Simulation summary

PbGeAs4Te8 [Cm]
functional: r2SCAN+rVV10
unit cell volume (Z = 2): 826.3 Å³

BaSrTi<sub>2</sub>O<sub>6</sub> (BST 50/50) [Fm-3m]
functional: DFT (r2SCAN)
volume of the unit cell: 493.9 Å³
number of atoms in the cell: 40

orthorhombic germanium(II) selenide
functional: AM05
cell volume (8 atoms): 179.4 Å³

HfZr2Co9 [R-3m]
functional: DFT (r2SCAN)
conventional cell volume (hexagonal axes): 454.4 Å³
number of atoms in the cell: 36
volume per atom: 12.62 Å³

Sn<sub>3</sub>Se<sub>2</sub>Br<sub>2</sub> [C2/m]
functional: r2SCAN+rVV10
unit cell volume: 434.1 Å³
number of formula units Z: 2
volume per atom: 31.01 Å³

CrCo4 [I4/m]
functional: DFT (r2SCAN)
remark: doubtful
volume of the unit cell (10 atoms): 111.7 Å³

BaS<sub>3</sub> (barium trisulfide) [Aea2]
functional: hybrid DFT (HSE06)
unit cell volume: 460.8 Å³
number of atoms in the cell: 16

Ta<sub>10</sub>NbV [C2/m]
functional: PET-OMAD-S (machine-learned potential)
conventional cell volume (24 atoms): 415.6 Å³
volume per atom: 17.32 Å³

Ca<sub>3</sub>P [P2<sub>1</sub>/m]
functional: r2SCAN+rVV10
volume of the unit cell: 262.1 Å³
number of atoms in the cell: 8
volume per atom: 32.76 Å³

antiperovskite Sr<sub>3</sub>SnO
functional: HISS
volume of the conventional unit cell (5 atoms): 135.2 Å³

LaCo2Zn5 [Immm]
functional: DFT (r2SCAN)
unit cell volume (16 atoms): 265.4 Å³

LuVO<sub>3</sub> [Imma]
functional: SevenNet-l3i5 (machine-learned potential)
unit cell volume: 231.3 Å³
number of formula units Z: 4
volume per atom: 11.57 Å³

BaNiO3 [P63cm]
functional: HSEsol
unit cell volume: 384.0 Å³
number of atoms in the cell: 30

Sr<sub>2</sub>TiNbO<sub>6</sub> [I4/m]
functional: DFT-PBEsol
unit cell volume (20 atoms): 246.8 Å³
volume per atom: 12.34 Å³

RbNaPdC<sub>2</sub> [P3m1]
functional: DFT (r2SCAN)
unit-cell volume: 115.9 Å³
number of atoms in the cell: 5

Zr<sub>4</sub>PbCdC<sub>2</sub> [P-6m2]
functional: MS-B86bl
unit cell volume: 148.0 Å³
number of atoms in the cell: 8

V3Co2PN [Fd-3m]
functional: DFT (r2SCAN)
cell volume: 1178 Å³
number of atoms in the cell: 112

Hf<sub>5</sub>ZrZn<sub>2</sub>P<sub>2</sub> [Cm]
functional: GAM
remark: doubtful: it relaxed to a cell whose proportions differ from the given one's by over 8%
cell volume V (20 atoms): 384.7 Å³

Sc3ZnO [P63/m]
functional: PBEsol+U
conventional cell volume: 164.5 Å³
number of atoms in the cell: 10
volume per atom: 16.45 Å³

MoPt<sub>5</sub>Cu<sub>4</sub> [P4/mmm]
functional: SevenNet-0 (machine-learned potential)
volume of the conventional unit cell: 142.9 Å³
number of formula units Z: 1

RhSi (rhodium monosilicide) [P2<sub>1</sub>/c]
functional: PET-OMAD-S (machine-learned potential)
unit-cell volume (Z = 4): 103.9 Å³
volume per atom: 12.99 Å³

Sc3Bi2 [R-3m]
functional: HISS
unit cell volume (hexagonal axes): 812.3 Å³
number of atoms in the cell: 30

LuScTa<sub>2</sub>O<sub>8</sub> [P2]
functional: DFT (r2SCAN)
unit cell volume (12 atoms): 145.5 Å³
volume per atom: 12.12 Å³

Cd<sub>4</sub>S<sub>3</sub>Se [P3m1]
functional: DFT (LDA)
cell volume: 201.4 Å³
number of formula units Z: 1
volume per atom: 25.18 Å³